DFT results

According to r2SCAN+rVV10, C15 Be₂Cu has a net magnetic moment of 0.0 μB/atom.

According to vdW-DF2, the Ti-Ag compound TiAg₅ (P4/mmm, No. 123) (lattice fixed to that of ZrAg₅) has a net magnetic moment of 0.2 μB/atom.

According to r2SCAN+rVV10, N₂H₈Cu₃P₄O₁₂F₄ (P2₁/c, No. 14) has a net magnetic moment of 0.0 μB/atom.

According to r2SCAN+rVV10, the francium tantalum iodide Fr₂TaI₆ (I4/mmm, No. 139) has a net magnetic moment of 0.1 μB/atom.

At the HSE06 hybrid DFT level, MnCoFe4Pt2Pd2Ni2 (Pm) shows a net magnetic moment of 1.8 μB/atom.

According to r2SCAN meta-GGA, V₄SiC₂ (Cmcm, No. 63) has a net magnetic moment of 0.0 μB/atom.

According to DFT (PBEsol), the zirconium aluminum carbide Zr₅Al₃C (P6₃/mcm, No. 193) has a net magnetic moment of 0.0 μB/atom.

Experiment gives EuRu4Sb12 (Im-3) a saturation moment per atom of 0.429 μB (filled skutterudite, single crystal, printed per Eu). At the r2SCAN meta-GGA level, the europium ruthenium antimonide EuRu₄Sb₁₂ (Im-3, No. 204) shows a net magnetic moment of 0.4 μB/atom.

According to r2SCAN meta-GGA, the Rh-Pd-In compound RhPd₃In₄ (P4/mmm, No. 123) has a net magnetic moment of 0.0 μB/atom.

According to DFT (PBEsol), the Ru-Pt compound RuPt₂ (P-3m1, No. 164) has a net magnetic moment of 0.0 μB/atom.

At the r2SCAN meta-GGA level, the chromium platinum phosphide CrPt₅P (P4/mmm, No. 123) shows a net magnetic moment of 0.5 μB/atom.

At the r2SCAN meta-GGA level, rock-salt BaS (Fm-3m, No. 225) shows a net magnetic moment of 0.0 μB/atom.

At the r2SCAN meta-GGA level, the W-Re-Ir compound WRe₆Ir (P-6m2, No. 187) shows a net magnetic moment of 0.0 μB/atom.

According to r2SCAN meta-GGA, La4CuAl3O12 (Im-3m) has a net magnetic moment of 0.0 μB/atom.

According to r2SCAN meta-GGA, TiMnGa5 (P4/mmm) has a net magnetic moment of 0.0 μB/atom.

According to r2SCAN meta-GGA, the scandium molybdenum nitride ScMoN₂ (R-3m, No. 166) has a net magnetic moment of 0.0 μB/atom.